Calculated properties

Task: estimate the r2SCAN meta-GGA result for schreibersite (NiFe2P).
Answer: minimum matching area A_min on diamond(001) for a misfit tolerance of 2% 82 Å² and lattice-mismatch strain for the best simple fit to a diamond(001) substrate 19.2 %